Calculated properties

hexagonal GaAgV4C2 (No. 187) by r²SCAN -> mean net atomic charge of V from Bader analysis 1.22 e, mean net atomic charge of Ag from Bader analysis -0.60 e, mean net atomic charge of Ga from Bader analysis -0.65 e, mean net atomic charge of C from Bader analysis -1.82 e
triclinic Al5P2Sb2As (No. 1) by r²SCAN -> hole effective mass (harmonic mean over directions) 0.348 m0, maximum zone-centre vibrational frequency of the computational cell 411.4 cm-1, mixing enthalpy with respect to C2 Al5P2As3 and C2 Al5P2Sb3 9.715 meV/atom
cubic FeCo3S4 (No. 215), (1 1 0) facet, a half-occupied layer of Co2S2 termination above CoFeS2 by r²SCAN -> local moment on the cobalt atoms nearest the surface 2.02 μB, local moment on the iron atoms nearest the surface 2.97 μB
HSO3F (P212121) by r²SCAN and r²SCAN+rVV10 -> high-frequency dielectric constant ε_∞ 2.13, ε_0 − ε_∞ 1.38, n 1.46, optical anisotropy Δn 0.111, below-bandgap Fresnel reflectance 0.035, α_e 4.65 Å³ per formula unit
InGaN2(010) [wurtzite (10-10)]/TiO2(100) [P42/mnm] heterostructure by r²SCAN+rVV10 with HSE06 band edges -> valence band offset ΔE_v (positive if lower in TiO2) 1.39 eV, conduction band offset ΔE_c (positive if lower in TiO2) -0.386 eV
LaPd2VO6 (P42/nbc) by r²SCAN -> formation energy from the elements -2.0 eV atom⁻¹
monoclinic OsInSr2O6 (No. 14) by r²SCAN -> net magnetic moment μ 0.0 μ_B/atom
orthorhombic MoTa2As6 (No. 21) by r²SCAN -> volume 17 Å³/atom
monoclinic BiSe2 (No. 12) by r²SCAN+D4 -> formation energy from the elements -0.3 eV atom⁻¹
monoclinic Mg3Cs2I8 (No. 12) by r²SCAN+rVV10 -> formation energy from the elements -1.4 eV atom⁻¹
hexagonal FeMnLa3S7 (No. 173) by r²SCAN -> electron effective mass 45.00 m0
Sn2MoO6 (P321) by r²SCAN+U -> effective mass of conduction electrons within the a–b plane 0.35 m0, electron effective mass along c 0.44 m0
tetragonal Pd2Be4Se5S (No. 115) by r²SCAN -> ρ_calc 5.13 g/cc, formation energy with respect to competing phases 29 meV/atom, E_coh 4.02 eV atom⁻¹
Zr4C2SbSe (P-6m2) by r²SCAN -> V_zz at the Se nucleus 7.06 ×10²¹ V/m², electric field gradient asymmetry η at the selenium nucleus 0.00
tetragonal Au4La (No. 139) by r²SCAN -> La 5d orbital occupancy per atom 2.2, La 5d-band center vs. E_F (occupied states) -3.14 eV, La 4f orbital occupancy per atom 0.2, La 4f-band center vs. E_F (occupied states) -2.77 eV, Au 5d orbital occupancy per atom 9.7, Au 5d-band center vs. E_F (occupied states) -4.39 eV
orthorhombic Al2Ag10Sr (No. 69) by r²SCAN -> bulk modulus K 85 GPa
cubic GaCo4Y (No. 216) by r²SCAN -> unscreened plasma energy of the conduction electrons 3.72 eV, energy of the lowest-lying plasmon 14.99 eV, total solar absorptance of an opaque surface 40 %, visible light transmission (VLT) through a 10 nm film 19 %, absorptive part ε_2 of the interband dielectric function averaged from 800 to 2500 nm 44
monoclinic NbTlBa2O6 (No. 12) by HSE -> ρ_calc 7.505 g/cc, average nearest-neighbor distance 2.157 Å, a-axis lattice constant 10.27 Å, cell parameter along the b axis 5.929 Å, lattice parameter c 5.955 Å, lattice parameter β (conventional cell) 125.4 deg
tetragonal InRu3V2 (No. 123) by r²SCAN -> Drude plasma energy ħΩ_p 3.28 eV, rms Fermi velocity ⟨v_F²⟩^(1/2) 2.82 ×10⁵ m/s, ρ·λ 14.9 ×10⁻¹⁶ Ω m², lowest plasma frequency ω_p 1.49 eV, maximum plasma frequency 3.87 eV, ρλ along the most favorable axis 11.1 ×10⁻¹⁶ Ω m²
monoclinic NaEuS2O8 (No. 11) by r²SCAN shifted to the HSE06 gap -> refractive index n for 589 nm light polarised nearly perpendicular to (010) 1.67, refractive index (589 nm, 40° from c) 1.77, refractive index for 589 nm light polarised at an angle of 47° to the a-axis 1.88
monoclinic CuScCaSe3 (No. 11), (0 0 1) facet, 16.9 Å thick layer by r²SCAN+D3(BJ) -> conduction band minimum below the vacuum level 4.4 eV
orthorhombic Al2GaSc2 (No. 38) by r²SCAN -> L* value 77, redness (a*) 0.00, b* 3, C*_ab 3
triclinic C6Al2Cl10N2S4 (No. 2), +2% [001] uniaxial strain by rVV10 -> strain energy per atom 0.208 meV/atom, uniaxial stress (tension positive) 0.158 GPa
orthorhombic GaIn2Mg8 (No. 71) by r²SCAN -> N_5s(E_F) of In in states/(eV·In atom) 0.046, N_5p(E_F) of In in states/(eV·In atom) 0.43, N_4s(E_F) of Ga in states/(eV·Ga atom) 0.048, N_4p(E_F) of Ga in states/(eV·Ga atom) 0.39
CsInTe2 (C2/c) by vdW-DF2 -> calculated E_g 0.9 eV; vs measured: CsInTe2 (I4/mcm): band gap 2.16 eV
tetragonal ZrY4P5 (No. 139) by r²SCAN -> N(E_F) 0.18 per eV per atom
hexagonal Al5InSr5 (No. 187) by r²SCAN -> Drude plasma energy ħΩ_p 2.43 eV, rms Fermi velocity ⟨v_F²⟩^(1/2) 3.34 ×10⁵ m/s, ρ·λ 31.5 ×10⁻¹⁶ Ω m², lowest plasma frequency ω_p 2.31 eV, maximum plasma frequency 2.63 eV, ρλ along the most favorable axis 28.2 ×10⁻¹⁶ Ω m²
orthorhombic RbCsTe3 (No. 36) by r²SCAN+SOC (remark: doubtful: it includes the strain energy of another functional's geometry) -> formation energy from the elements -0.9 eV atom⁻¹
Ba5(BO3)3F (Pnma) by BEEF-vdW -> formation energy from the elements -3.0 eV atom⁻¹
monoclinic V3Te4 (No. 12) by r²SCAN -> unscreened plasma energy of the conduction electrons 1.71 eV, smallest eigenvalue of the unscreened plasma frequency tensor 1.39 eV, energy of the lowest-lying plasmon 17.97 eV, total solar absorptance of an opaque surface 64 %, visible light transmission (VLT) through a 10 nm film 42 %, hyperbolic spectral bandwidth Δ(ħω) 0.00 eV
Sc6NiBi2 (P-62m) by r²SCAN (remark: metallic, and in good metals electrons carry most of the heat) -> B/G ratio 1.74, longitudinal acoustic velocity 4.61 km s⁻¹, shear-wave speed c_s 2.63 km s⁻¹, average sound speed v_avg 2.93 km s⁻¹, Debye temperature 307 K, κ_min 0.68 W/(m K)
rhombohedral Al2NP (No. 160) by HSE -> volume 15 Å³/atom